Sc3Hf2TaIr6 in No. 65 / DFT (PBEsol) / cell volume V 395.4 Å³ / number of formula units Z 2
Re2O7 in No. 19 / revTPSS (remark: it relaxed far from the starting structure) / cell volume V (72 atoms) 1277 Å³